Computed values

MoSi2-type Al2Os by HSE06 → calculated band gap 0.99 eV
CaIn2As2 (P63/mmc) by r2SCAN+rVV10 → calculated band gap 0.39 eV